First-principles data

compound & space group & functional & total spin moment [μB/formula unit] \\
\hline
Y$_{3}$HgTe$_{2}$ & No. 71 & r2SCAN+rVV10 & 0.00 \\